Simulation summary

| crystal | space group | theory | remark | Pugh's ratio B/G | speed of longitudinal sound waves [km s⁻¹] | transverse sound velocity [km s⁻¹] | mean sound speed [km s⁻¹] | Debye temp. [K] | theoretical minimum κ_L [W/(m·K)] |
|---|---|---|---|---|---|---|---|---|---|
| ZrHfP₂ | P6₃mc, no. 186 | r²SCAN | metallic, and in good metals electrons carry most of the heat | 1.67 | 5.94 | 3.43 | 3.80 | 429 | 1.0 |
| CdO₂H₂ | Cm, no. 8 | r²SCAN | - | 3.05 | 4.33 | 2.07 | 2.33 | 322 | 1.0 |
| SnCuTe₂ | P2/m, no. 10 | r2SCAN+rVV10 | metallic, and in good metals electrons carry most of the heat | 2.33 | 3.20 | 1.67 | 1.87 | 183 | 0.39 |
| CuRhTi | I4mm, no. 107 | r²SCAN | metallic, and in good metals electrons carry most of the heat | 3.41 | 5.48 | 2.52 | 2.84 | 352 | 1.0 |
| VNaCs₂F₆ | C2/m, no. 12 | r2SCAN+U | - | 2.11 | 3.80 | 2.05 | 2.29 | 264 | 0.66 |
| C₂₄H₃₂Br₂N₄O₆ | P-1, no. 2 | r2SCAN+rVV10 | - | 2.09 | 3.54 | 1.91 | 2.14 | 304 | 0.94 |
| Ta₇YO₁₉ | P-6c2, no. 188 | r²SCAN | - | 3.55 | 5.78 | 2.62 | 2.95 | 380 | 1.1 |
| Ga₄Rh₂CoSc | R-3m, no. 166 | r²SCAN | metallic, and in good metals electrons carry most of the heat | 2.54 | 4.81 | 2.45 | 2.74 | 332 | 0.89 |
| Sr7Ca | Fm-3m | r²SCAN | metallic, and in good metals electrons carry most of the heat | 1.96 | 2.89 | 1.59 | 1.78 | 139 | 0.23 |
| Hf₈C₄N | R-3m, no. 166 | r²SCAN | metallic, and in good metals electrons carry most of the heat | 1.62 | 5.09 | 2.96 | 3.28 | 396 | 1.0 |
| PdNiO | P4/mmm, no. 123 | r²SCAN | metallic, and in good metals electrons carry most of the heat | 4.38 | 5.03 | 2.11 | 2.38 | 314 | 1.0 |
| Al₁₇La₂ | R-3m, no. 166 | r²SCAN | metallic, and in good metals electrons carry most of the heat | 2.60 | 5.91 | 2.98 | 3.34 | 377 | 0.95 |
| Y₂EuSe₄ | Pnma, no. 62 | r2SCAN+rVV10 | - | 1.90 | 4.06 | 2.26 | 2.51 | 250 | 0.53 |
| Mn2TaSe6 | C2/m | r2SCAN+rVV10 | metallic, and in good metals electrons carry most of the heat | 1.67 | 3.20 | 1.84 | 2.05 | 218 | 0.49 |
| C₃H₃NO₂S₂ | P2₁/c, no. 14 | r2SCAN+rVV10 | - | 2.06 | 3.81 | 2.07 | 2.31 | 302 | 0.86 |
| BiAlSbO6 | P-31c | r²SCAN | metallic, and in good metals electrons carry most of the heat | 1.82 | 6.34 | 3.57 | 3.97 | 517 | 1.4 |
| Ga₄LaCa | Immm, no. 71 | r²SCAN | metallic, and in good metals electrons carry most of the heat | 1.30 | 4.85 | 2.99 | 3.30 | 343 | 0.73 |
| C₇H₄O₂SZn | C2/c, no. 15 | r2SCAN+rVV10 | - | 2.57 | 2.84 | 1.44 | 1.61 | 212 | 0.62 |
| AlCu | P-6m2, no. 187 | r²SCAN | metallic, and in good metals electrons carry most of the heat | 2.06 | 6.06 | 3.29 | 3.67 | 461 | 1.3 |
| ZnFe₄Nb | F-43m, no. 216 | r²SCAN | metallic, and in good metals electrons carry most of the heat | 1.78 | 5.87 | 3.33 | 3.70 | 470 | 1.3 |
| AgPd₃Y₂Ge₄ | P-4m2, no. 115 | r²SCAN | metallic, and in good metals electrons carry most of the heat | 4.33 | 4.39 | 1.85 | 2.09 | 234 | 0.64 |
| Sn₄IrRh₃Ba₂ | P-4m2, no. 115 | r²SCAN | metallic, and in good metals electrons carry most of the heat | 3.19 | 3.81 | 1.79 | 2.02 | 210 | 0.50 |
| La2Ru3IrGe4 | P-4m2 | r²SCAN | metallic, and in good metals electrons carry most of the heat | 1.76 | 4.89 | 2.78 | 3.09 | 346 | 0.82 |
| KGeIO6 | P312 | r²SCAN | - | 1.91 | 5.08 | 2.82 | 3.14 | 382 | 0.99 |